Computed values

formula  space group  method  remark  highest optical phonon frequency at Γ [cm-1]
RuCu  P-6m2  PET-OMAD-S (machine-learned potential)  without LO-TO splitting  257